DFT results

Calculations on GeS2 [P21/c] with GLLB-SC yield a calculated E_gap of 4.04 eV. When GeS2 (phase not stated) is measured, the band gap is 3.4 eV. With HSE06 hybrid DFT, we obtain for monoclinic PdNiSi2 [#11] (at 6 GPa) a calculated E_gap of 0.00 eV. Calculations on triclinic CaMn2Si4O12 [#1] with r²SCAN+U yield an elastic modulus c11 of 144 GPa, an elastic modulus c12 of 77.1 GPa, an elastic modulus c13 of 67.6 GPa, an elastic modulus c22 of 225 GPa, an elastic modulus c23 of 86.0 GPa and an elastic modulus c33 of 193 GPa. With r²SCAN+rVV10, we obtain for Ba8Rh3Au [R-3m] an E above hull of 23 meV/atom, an E_coh of 3.53 eV/atom, a ρ_calc of 5.24 g/cm^3 and a formation enthalpy with spin-orbit coupling of -0.264 eV/atom.